{"compound": "Cu2O4Si", "space_group": "I41/amd", "method": "r2SCAN+U", "theoretical energy gap [eV]": 2.4}
{"compound": "cubic CdO2", "space_group": "Pa-3", "method": "DD-r2SCANH", "theoretical energy gap [eV]": 3.9}
{"compound": "AlIn2N2Sb", "space_group": "P3m1", "method": "HSE06", "theoretical energy gap [eV]": 0.0}
{"compound": "OSc2Ti", "space_group": "P63/mmc", "system": "(0001) in-plane biaxial strain of +1%", "method": "r2SCAN", "theoretical energy gap [eV]": 0.0}
{"compound": "Ca2Cl6LiNa", "space_group": "R3", "system": "1:1 superlattice", "method": "HSE06", "theoretical energy gap [eV]": 7.0}
{"compound": "GeO2Pb6Si", "space_group": "P4/mmm", "method": "HISS", "theoretical energy gap [eV]": 0.0}
{"compound": "Na4Ra3P4", "space_group": "Immm", "method": "HSE06", "theoretical energy gap [eV]": 1.0}
{"compound": "BiCsSSe", "space_group": "R3m", "method": "r2SCAN+rVV10", "theoretical energy gap [eV]": 1.5}
{"compound": "BaO3Ta", "space_group": "Pm-3m", "method": "HSE06", "theoretical energy gap [eV]": 0.0}
{"compound": "HgBiOSe", "space_group": "C2", "method": "B1WC", "theoretical energy gap [eV]": 1.7}
{"compound": "CuGaSe6Ti2", "space_group": "R3", "method": "r2SCAN", "theoretical energy gap [eV]": 0.0}
{"compound": "Co2PdAl3", "space_group": "P4/mmm", "method": "HSE06", "theoretical energy gap [eV]": 0.0}
{"compound": "PtSe6V2", "space_group": "C2/m", "method": "HSE06", "theoretical energy gap [eV]": 0.0}
{"compound": "Cd4Mg3Se7", "space_group": "R3m", "method": "HSE06", "theoretical energy gap [eV]": 1.9}
{"compound": "La5Ru2Sn", "space_group": "I4/mcm", "method": "r2SCAN", "theoretical energy gap [eV]": 0.0}
{"compound": "ClS4U", "space_group": "P-1", "method": "HSE06", "theoretical energy gap [eV]": 1.7}